Computed values

Compound  Theory  Remark  Valence offset (film less substrate) [eV]  Conduction offset (film less substrate) [eV]
4H SiC(10-10)/AgGaSe2(103) (I-42d)  r2SCAN+rVV10 with HSE06 band edges  -  -0.615  1.14
Sc2O2S(0001) (P6_3/mmc)/MgMoN2(0001) (P6_3/mmc)  r2SCAN+rVV10 with HSE06 band edges  -  -3.13  -1.17
F-43m GaSb(110) on Pm-3m TlCl(110)  r2SCAN+rVV10 with HSE06 band edges  -  1.71  0.0616
BP(110) (F-43m)/BaSiN2(010) (Cmce)  r2SCAN+rVV10 with HSE06 band edges  -  -0.660  -2.85
P42/mnm RuIn3(101) on F-43m InP(110)  r2SCAN+rVV10 with HSE06 band edges  -  0.580  -0.243
YF3(010) (Pnma)/RbCl(100) (Fm-3m)  r2SCAN+rVV10 with HSE06 band edges  -  -2.70  1.32
SiC(110) (F-43m)/LaYO3(001) (Pnma)  r2SCAN+rVV10 with HSE06 band edges  -  1.87  -2.26
Pnma NdScO3(100) on Fd-3m Si(110)  r2SCAN+rVV10 with HSE06 band edges  4f levels left out  -3.29  1.71
CaNb2O4(010) (Pbcm)/HfO2(011) (Pbca)  r2SCAN+rVV10 with HSE06 band edges  -  4.10  0.18
GaP(111)B (F-43m)/BiS2(10-1) (C2/m)  r2SCAN+rVV10 with HSE06 band edges  -  0.504  1.29
HoNiSb(110) (F-43m)/CuCl(110) (F-43m)  r2SCAN+rVV10 with HSE06 band edges  4f levels left out  1.15  -0.803
MgO(100) (Fm-3m)/MoTe2(0001) (P6_3/mmc)  r2SCAN+rVV10 with HSE06 band edges  -  -1.24  4.24